Simulation summary

Ge2Sb2Te5 (Cm, No. 8) by PBEsol => unit cell volume (18 atoms) 537.4 Å³, volume per atom 29.85 Å³
Au2CdO4 (I41/a, No. 88) by r2SCAN => unit-cell volume (28 atoms) 356.2 Å³, volume per atom 12.72 Å³
LuTaO4 (I41/amd) by PBEsol => unit cell volume (24 atoms) 336.5 Å³
InBPAs (Pmm2, No. 25) by rev-vdW-DF2 => unit cell volume 77.74 Å³, number of formula units Z 1, volume per atom 19.43 Å³